{"formula": "Mg2PBr", "sg": "P-6m2", "xc": "DFT (PBEsol)", "conventional cell volume [Å³]": 96.99, "number of formula units Z": 1}
{"formula": "MgHgIn4Se8", "sg": "Pm", "xc": "r2SCAN+rVV10", "conventional cell volume (14 atoms) [Å³]": 384.6}
{"formula": "VRh2Te4", "sg": "C2/m, no. 12", "xc": "DFT (r2SCAN)", "conventional cell volume [Å³]": 323.5, "number of formula units Z": 2}
{"formula": "BeCo4Si8", "sg": "Cmmm, no. 65", "xc": "DFT (r2SCAN)", "conventional cell volume (Z = 2) [Å³]": 306.3}
{"formula": "SnRb2Br6", "sg": "I4/m, no. 87", "xc": "DFT (PBEsol)", "conventional cell volume [Å³]": 601.7, "number of atoms in the cell": 18}
{"formula": "Cu3POSe3", "sg": "Cm, no. 8", "xc": "hybrid DFT (HSE06)", "conventional cell volume (Z = 2) [Å³]": 309.6}
{"formula": "stishovite (SiO2)", "sg": "P42/mnm, no. 136", "xc": "DFT (r2SCAN)", "conventional cell volume (6 atoms) [Å³]": 46.75}
{"formula": "Cd2CuO3", "sg": "C2/c, no. 15", "xc": "r2SCAN+U", "conventional cell volume [Å³]": 291.6, "number of atoms in the cell": 24}